First-principles data

BaNiF₄ (Cmc2₁)
functional: PBE
volume of the unit cell: 364.3 Å³
number of atoms in the cell: 24

ordered ZnS₀.₂₅Te₀.₇₅ (Cm)
functional: PET-OMat-S (machine-learned potential)
volume of the unit cell (16 atoms): 432.4 Å³

V3Pd2 (I4/mmm)
functional: vdW-DF3-opt1
volume of the unit cell (10 atoms): 137.1 Å³

NaHV₂O₆ (R3)
functional: vdW-DF-C09
volume of the unit cell (hexagonal axes, Z = 3): 319.5 Å³

La3Ir2Al4 (C2/m)
functional: r²SCAN
volume of the unit cell: 412.0 Å³
number of atoms in the cell: 18
volume per atom: 22.89 Å³

Ni₃Fe (R3̄m)
functional: EAM (force field)
volume of the unit cell (hexagonal axes): 132.6 Å³
number of atoms in the cell: 12

Sc₃Ni₃In₄ (Im3̄m)
functional: r²SCAN
volume of the unit cell (Z = 4): 763.6 Å³

Mg₂Pb₃Se₃S₂ (Imm2)
functional: SevenNet-0 (machine-learned potential)
volume of the unit cell (Z = 2): 506.5 Å³

FrKTl2Cl8 (I-4)
functional: r2SCAN+rVV10
volume of the unit cell: 795.6 Å³
number of formula units Z: 2
volume per atom: 33.15 Å³

SrMg₂Br₆ (P3̄1m)
functional: r²SCAN
volume of the unit cell (Z = 1): 272.3 Å³

Sr2FeRuO6 (I4/m)
functional: r²SCAN
volume of the unit cell: 240.6 Å³
number of formula units Z: 2
volume per atom: 12.03 Å³

LaPd₂SbP (P4/nmm)
functional: r²SCAN
volume of the unit cell (10 atoms): 205.3 Å³

HfZrIr₂Co₂In₂ (P4̄m2)
functional: HSE06
volume of the unit cell: 132.7 Å³
number of formula units Z: 1

HfAlN (Pmn2₁)
functional: PET-OMAD-S (machine-learned potential)
volume of the unit cell (Z = 2): 78.73 Å³
volume per atom: 13.12 Å³

BGaP2 (P-4m2)
functional: PBEsol
volume of the unit cell (Z = 1): 61.80 Å³
volume per atom: 15.45 Å³

SbInO₃ (Pna2₁)
functional: PBEsol
volume of the unit cell: 274.3 Å³
number of formula units Z: 4
volume per atom: 13.71 Å³

Ni₆GeAs (P4/mmm)
functional: r²SCAN
volume of the unit cell (8 atoms): 88.72 Å³

Au₈Mn₃Cu (C2/m)
functional: r²SCAN
volume of the unit cell: 397.3 Å³
number of atoms in the cell: 24

NbSi (Cmcm)
functional: LDA
volume of the unit cell: 118.8 Å³
number of formula units Z: 4

Cs₂SrCl₄ (I4/mmm)
functional: r²SCAN
volume of the unit cell: 553.5 Å³
number of atoms in the cell: 14

Ba4Cu2O4IClBr2 (Amm2)
functional: LDA
remark: doubtful: it relaxed to a cell whose proportions differ from the given one's by over 8%
volume of the unit cell (28 atoms): 593.7 Å³
volume per atom: 21.20 Å³

Pt₅GaP (P4/mmm)
functional: PET-OMat-S (machine-learned potential)
volume of the unit cell (7 atoms): 108.0 Å³

Nb₄As₃N (C2)
functional: PBE
volume of the unit cell (16 atoms): 259.2 Å³

LiLa2NiO6 (R-3)
functional: r2SCAN+U
volume of the unit cell (hexagonal axes, 30 atoms): 333.0 Å³
volume per atom: 11.10 Å³